Computed values

Q: What does PBEsol, harmonic give for chalcopyrite CuAlTe<sub>2</sub> (element: Te)?
A: The root-mean-square displacement of Te along one axis at 298 K by PBEsol is 0.105 Å.